First-principles data

Crystal & Space group & Method & Remark & Result \\
\hline
BaPdAl2O5 & Ama2, orthorhombic & DFT (r2SCAN) & - & total spin moment per formula unit 0.00 μB \\
CdMn2ZnTe4 & Cm, monoclinic & PBE+U & another spin order may be lower & total magnetic moment 10.0 μB/formula unit \\